Simulation summary

compound  symmetry  method  result
LaPd$_{10}$Cu$_{2}$  Fmmm, orthorhombic  r2SCAN  copper 3d occupation number per atom 9.7; occupied Cu 3d band centre relative to E$_{F}$ -2.26 eV
AgHgGe$_{2}$O$_{6}$  C2/c, monoclinic  r2SCAN  germanium 4p occupation number per atom 1.0; Ge 4p-band center vs. VBM (occupied states) -4.86 eV; oxygen 2p occupation number per atom 5.0; O 2p-band center vs. VBM (occupied states) -3.23 eV
CsAgCu2Cl4  I222  r²SCAN+rVV10  cesium 5p occupation number per atom 6.0; Cs 5p-band center vs. VBM (occupied states) -7.77 eV; silver 4d occupation number per atom 9.9; Ag 4d-band center vs. VBM (occupied states) -2.68 eV; copper 3d occupation number per atom 9.7; Cu 3d-band center vs. VBM (occupied states) -1.19 eV
HgBiSb  P2$_{1}$/m, monoclinic  r²SCAN+rVV10  mercury 5d occupation number per atom 10; occupied Hg 5d band centre relative to E$_{F}$ -6.86 eV; bismuth 6s occupation number per atom 1.9; occupied Bi 6s band centre relative to E$_{F}$ -11.19 eV; bismuth 6p occupation number per atom 3.2; occupied Bi 6p band centre relative to E$_{F}$ -3.01 eV
RbK3Os2O6  P-3, no. 147  r2SCAN  rubidium 4p occupation number per atom 6.0; Rb 4p-band center vs. VBM (occupied states) -10.74 eV; potassium 3p occupation number per atom 6.0; K 3p-band center vs. VBM (occupied states) -13.75 eV; osmium 5d occupation number per atom 5.6; Os 5d-band center vs. VBM (occupied states) -3.73 eV
ScTa$_{5}$C$_{4}$  C2/m, monoclinic  r2SCAN  scandium 3d occupation number per atom 1.9; tantalum 5d occupation number per atom 3.8; occupied Ta 5d band centre relative to E$_{F}$ -3.12 eV; carbon 2p occupation number per atom 3.3; occupied C 2p band centre relative to E$_{F}$ -4.16 eV
In$_{2}$PuO$_{6}$  P4$_{2}$/mnm, tetragonal  r²SCAN+U  plutonium 5f occupation number per atom 4.7; Pu 5f-band center vs. VBM (occupied states) -1.79 eV; oxygen 2p occupation number per atom 4.7; O 2p-band center vs. VBM (occupied states) -2.33 eV
Ho$_{2}$Pt$_{9}$Ge$_{3}$  C2/c, monoclinic  r2SCAN  holmium 5d occupation number per atom 2.1; occupied Ho 5d band centre relative to E$_{F}$ -3.66 eV; platinum 5d occupation number per atom 9.0; occupied Pt 5d band centre relative to E$_{F}$ -3.69 eV; germanium 4s occupation number per atom 1.4; occupied Ge 4s band centre relative to E$_{F}$ -10.06 eV
CsAl$_{3}$S$_{5}$  P2$_{1}$/c, monoclinic  r²SCAN+rVV10  cesium 5p occupation number per atom 6.0; Cs 5p-band center vs. VBM (occupied states) -7.06 eV; aluminum 3p occupation number per atom 1.6; sulfur 3p occupation number per atom 4.8; S 3p-band center vs. VBM (occupied states) -2.01 eV
Fe$_{5}$SiB$_{2}$  I4/mcm, tetragonal  r2SCAN  iron 3d occupation number per atom 6.8; occupied Fe 3d band centre relative to E$_{F}$ -3.09 eV; silicon 3p occupation number per atom 3.2; occupied Si 3p band centre relative to E$_{F}$ -4.75 eV; boron 2p occupation number per atom 2.8; occupied B 2p band centre relative to E$_{F}$ -5.03 eV
La2Pt3Si  Pmm2  r2SCAN  silicon 3p occupation number per atom 2.7; occupied Si 3p band centre relative to E$_{F}$ -3.29 eV
K$_{4}$CuZn$_{3}$F$_{12}$  I4/mmm, tetragonal  r²SCAN+U  fluorine 2p occupation number per atom 5.8; F 2p-band center vs. VBM (occupied states) -3.34 eV
Ba3BiSb  P21/c  r²SCAN+rVV10  barium 5p occupation number per atom 6.0; Ba 5p-band center vs. VBM (occupied states) -13.77 eV; bismuth 6s occupation number per atom 1.8; Bi 6s-band center vs. VBM (occupied states) -9.68 eV; bismuth 6p occupation number per atom 4.9; Bi 6p-band center vs. VBM (occupied states) -1.17 eV
La$_{3}$Rh$_{4}$Ga$_{2}$Si$_{2}$  Immm, orthorhombic  r2SCAN  lanthanum 5d occupation number per atom 2.0; occupied La 5d band centre relative to E$_{F}$ -2.50 eV; lanthanum 4f occupation number per atom 0.2; occupied La 4f band centre relative to E$_{F}$ -1.74 eV; rhodium 4d occupation number per atom 8.4; occupied Rh 4d band centre relative to E$_{F}$ -2.79 eV
Li$_{2}$Pb$_{3}$PuS$_{6}$  C2/m, monoclinic  r2SCAN  lead 6s occupation number per atom 1.9; Pb 6s-band center vs. VBM (occupied states) -6.82 eV; lead 6p occupation number per atom 1.5; plutonium 6d occupation number per atom 2.4; plutonium 5f occupation number per atom 5.1; Pu 5f-band center vs. VBM (occupied states) -1.40 eV
KCuZrF$_{7}$  Cmcm, orthorhombic  r²SCAN+U  fluorine 2p occupation number per atom 5.6; F 2p-band center vs. VBM (occupied states) -2.62 eV
Sb$_{2}$(SO$_{4}$)$_{3}$  P2$_{1}$/c, monoclinic  r2SCAN  oxygen 2p occupation number per atom 4.9; O 2p-band center vs. VBM (occupied states) -3.31 eV
C$_{11}$H$_{9}$F$_{2}$N$_{3}$O$_{2}$  P2$_{1}$, monoclinic  r²SCAN+rVV10  carbon 2p occupation number per atom 2.6; C 2p-band center vs. VBM (occupied states) -4.82 eV; hydrogen 1s occupation number per atom 0.7; H 1s-band center vs. VBM (occupied states) -5.29 eV; oxygen 2p occupation number per atom 4.4; O 2p-band center vs. VBM (occupied states) -3.54 eV
IrCu$_{2}$Zn  I$\bar{4}$m2, tetragonal  r2SCAN  iridium 5d occupation number per atom 8.5; occupied Ir 5d band centre relative to E$_{F}$ -2.38 eV; copper 3d occupation number per atom 9.8; occupied Cu 3d band centre relative to E$_{F}$ -2.89 eV; zinc 3d occupation number per atom 10; occupied Zn 3d band centre relative to E$_{F}$ -7.25 eV
Y$_{4}$Bi$_{2}$AsP  P2/m, monoclinic  r²SCAN+rVV10  yttrium 4d occupation number per atom 2.0; bismuth 6s occupation number per atom 1.6; occupied Bi 6s band centre relative to E$_{F}$ -10.65 eV; bismuth 6p occupation number per atom 3.8; occupied Bi 6p band centre relative to E$_{F}$ -2.06 eV; arsenic 4s occupation number per atom 1.5
GaSn$_{2}$  R$\bar{3}$m, rhombohedral  r2SCAN  gallium 4s occupation number per atom 1.3; occupied Ga 4s band centre relative to E$_{F}$ -5.63 eV; gallium 4p occupation number per atom 1.9; occupied Ga 4p band centre relative to E$_{F}$ -3.79 eV; tin 5s occupation number per atom 1.5; occupied Sn 5s band centre relative to E$_{F}$ -6.82 eV
RbAg2IrCl8  No. 2  r²SCAN+rVV10  rubidium 4p occupation number per atom 6.0; occupied Rb 4p band centre relative to E$_{F}$ -9.44 eV; silver 4d occupation number per atom 9.7; occupied Ag 4d band centre relative to E$_{F}$ -2.78 eV; iridium 5d occupation number per atom 7.2; occupied Ir 5d band centre relative to E$_{F}$ -2.99 eV
C$_{17}$H$_{21}$BrO  P2$_{1}$, monoclinic  r²SCAN+rVV10  bromine 4p occupation number per atom 5.0; Br 4p-band center vs. VBM (occupied states) -2.58 eV
Ti5Si2Bi  I4/mcm  r2SCAN  titanium 3d occupation number per atom 3.0; occupied Ti 3d band centre relative to E$_{F}$ -1.33 eV; silicon 3p occupation number per atom 3.1; occupied Si 3p band centre relative to E$_{F}$ -3.15 eV; bismuth 6s occupation number per atom 1.6; occupied Bi 6s band centre relative to E$_{F}$ -11.90 eV
LiTl$_{2}$PaSe$_{4}$  P2/m, monoclinic  r²SCAN+rVV10  thallium 6s occupation number per atom 1.9; Tl 6s-band center vs. VBM (occupied states) -4.50 eV; thallium 6p occupation number per atom 1.0; protactinium 6d occupation number per atom 2.8; protactinium 5f occupation number per atom 1.7; Pa 5f-band center vs. VBM (occupied states) -1.36 eV
Na$_{3}$USn$_{2}$S$_{6}$  C2/m, monoclinic  r2SCAN  uranium 6d occupation number per atom 2.6; uranium 5f occupation number per atom 2.8; U 5f-band center vs. VBM (occupied states) -1.21 eV; tin 5s occupation number per atom 1.9; Sn 5s-band center vs. VBM (occupied states) -5.03 eV; tin 5p occupation number per atom 1.6
Cu$_{2}$C$_{4}$N$_{2}$H$_{3}$SCl  P$\bar{1}$, triclinic  r²SCAN+rVV10  copper 3d occupation number per atom 9.7; Cu 3d-band center vs. VBM (occupied states) -1.68 eV; carbon 2p occupation number per atom 2.3; C 2p-band center vs. VBM (occupied states) -6.69 eV; nitrogen 2p occupation number per atom 3.2; N 2p-band center vs. VBM (occupied states) -6.13 eV
Ba$_{4}$AgSb$_{3}$O$_{12}$  Im$\bar{3}$m, cubic  r2SCAN  silver 4d occupation number per atom 9.8; Ag 4d-band center vs. VBM (occupied states) -1.77 eV; barium 5p occupation number per atom 5.9; Ba 5p-band center vs. VBM (occupied states) -11.72 eV; antimony 5s occupation number per atom 0.7; Sb 5s-band center vs. VBM (occupied states) -8.81 eV
LaIr2Sn2  P4/nmm  r2SCAN  tin 5s occupation number per atom 1.3; occupied Sn 5s band centre relative to E$_{F}$ -8.07 eV; tin 5p occupation number per atom 2.6; occupied Sn 5p band centre relative to E$_{F}$ -3.49 eV
AgCu2O4  I41/a  r2SCAN  silver 4d occupation number per atom 9.3; occupied Ag 4d band centre relative to E$_{F}$ -3.87 eV; copper 3d occupation number per atom 9.1; occupied Cu 3d band centre relative to E$_{F}$ -3.79 eV; oxygen 2p occupation number per atom 4.9; occupied O 2p band centre relative to E$_{F}$ -4.00 eV
CsAlF4·2H2O  C2/c  r2SCAN  cesium 5p occupation number per atom 6.0; Cs 5p-band center vs. VBM (occupied states) -4.36 eV; aluminum 3p occupation number per atom 0.6; Al 3p-band center vs. VBM (occupied states) -3.38 eV; oxygen 2p occupation number per atom 5.1; O 2p-band center vs. VBM (occupied states) -3.04 eV
Rb3CeF6  No. 14  r²SCAN+U  rubidium 4p occupation number per atom 6.0; Rb 4p-band center vs. VBM (occupied states) -11.54 eV; cerium 5d occupation number per atom 1.0; Ce 5d-band center vs. VBM (occupied states) -5.84 eV; cerium 4f occupation number per atom 1.2; Ce 4f-band center vs. VBM (occupied states) -0.47 eV